At the DFT-r2SCAN level, AlZnRbF₆ (space group Imma) shows a density of 3.85 g/cm³, an energy above competing phases of 9 meV/atom and a cohesive energy of 4.53 eV/atom.
At the r2SCAN+rVV10 level, PdPt2Sn3S3 (space group Pca21) shows a density of 9.08 g/cm³, an energy above competing phases of 2 meV/atom and a cohesive energy of 4.68 eV/atom.
At the DFT-r2SCAN level, VF₂ (space group Pnma) shows a density of 3.89 g/cm³, an energy above competing phases of 55 meV/atom and a cohesive energy of 5.13 eV/atom. Experimentally, VF2 (P42/mnm) has a density of 3.96 g/cm³ (293 K).
At the r2SCAN+U level, VAl₂FeO₆ (space group R3) shows a density of 4.56 g/cm³.
At the MS2 level, Ti₄Cs₁₈O₁₇ (space group P1̄) shows a density of 4.71 g/cm³.
At the r2SCAN+rVV10 level, amorphous Sb23Sn9Te68 (remark: a learned potential made the glass) shows a density of 5.913 g/cm³, a Young's modulus of 20.940 GPa, a mean coordination of 2.712, a mean bond length of 2.923 Å and a formation energy of -0.005 eV/atom.
At the DFT-r2SCAN level, GeIrO3 (space group P-31m) shows a density of 7.84 g/cm³, an energy above competing phases of 410 meV/atom and a cohesive energy of 4.87 eV/atom.
At the DFT-r2SCAN level, Nb₈Ca₃Sr₅Si₄O₂₈ (space group P1) shows a density of 4.87 g/cm³ and a cohesive energy of 6.46 eV/atom.
At the DFT-r2SCAN level, Bi₄Zn₅Sr (space group P3̄m1) shows a density of 7.762 g/cm³, a mean distance to the nearest neighbour of 2.877 Å, a lattice constant a of 4.480 Å, a lattice constant c of 15.39 Å and a mean distance from the Zn site to its first shell of neighbours of 2.927 Å.
According to r2SCAN+rVV10, non-crystalline titanium bismuth tellurium oxide (Ti₀.₆₂Bi₀.₁₇Te₀.₂₁O₁.₉₁₅) (remark: a learned potential made the glass) has a density of 5.21 g/cm³.
At the r2SCAN+rVV10 level, Te₅Se (space group I4/mmm) shows a density of 6.54 g/cm³, an energy above competing phases of 104 meV/atom, a cohesive energy of 2.44 eV/atom and a states at Fermi level of 0.52 per eV per atom.
At the DFT-r2SCAN level, In₁₁Cu₂Ni₄La₅ (space group Cmmm) shows a density of 7.86 g/cm³, an energy above competing phases of 15 meV/atom, a cohesive energy of 3.78 eV/atom and a states at Fermi level of 0.40 per eV per atom.
According to DFT-r2SCAN, W₃Ta₃BaN₉ (space group P31m) has a density of 10.43 g/cm³, an energy above competing phases of 129 meV/atom, a cohesive energy of 6.67 eV/atom and a states at Fermi level of 0.28 per eV per atom.
At the r2SCAN+rVV10 level, amorphous Hf48Al25La16Ti11 oxide (remark: a learned potential made the glass) shows a density of 6.88 g/cm³.
According to DFT-r2SCAN, Sn₁₂Ga₄K₄Ge₇ (space group P4̄3n) has a density of 5.05 g/cm³, an energy above competing phases of -11 meV/atom and a cohesive energy of 3.18 eV/atom.
At the r2SCAN+rVV10 level, non-crystalline Nb-doped Ta₂O₅ (18 cation % Nb) (remark: a learned potential made the glass) shows a density of 6.810 g/cm³, a Young's modulus of 94.833 GPa, a mean coordination of the cations of 5.619, a mean bond length of 1.956 Å and a formation energy of -2.989 eV/atom.
At the DFT-r2SCAN level, CaZr35 (space group P6/mmm) shows a density of 6.40 g/cm³, a cohesive energy of 5.56 eV/atom and a states at Fermi level of 0.723 per eV per atom.
According to DFT-r2SCAN, non-crystalline W-B-Ta-Mo (40 at.% B, 10 at.% Ta and 5 at.% Mo, balance W) (remark: a learned potential made the glass) has a density of 14.85 g/cm³, a mean coordination of 11.3, a mean bond length of 2.596 Å and a formation energy of -0.0512 eV/atom.
At the r2SCAN+rVV10 level, non-crystalline Te-Se-Ge-Sn (35 at.% Se, 21 at.% Ge and 6 at.% Sn, balance Te) (remark: a learned potential made the glass) shows a density of 4.95 g/cm³.
According to r2SCAN+U, Ni2InGaO5 (space group P-1) has a density of 6.54 g/cm³ and an energy above competing phases of 80 meV/atom.
At the DFT-r2SCAN level, SnIrEr (space group P6̄2m) shows a density of 12.85 g/cm³, an energy above competing phases of -91 meV/atom and a states at Fermi level of 0.60 per eV per atom.
According to DFT-r2SCAN, KF₅ (space group P1) has a density of 2.28 g/cm³.
According to DFT-HSE06, RaLi₂GeTe₃Se (space group Cm) has a density of 5.081 g/cm³, a mean distance to the nearest neighbour of 2.658 Å, a lattice constant a of 9.098 Å, a lattice constant b of 10.67 Å, a lattice constant c of 6.864 Å and a β of the conventional cell of 130.5 °.
According to r2SCAN+rVV10, In₅Te₃ (space group Cmcm) has a density of 6.71 g/cm³.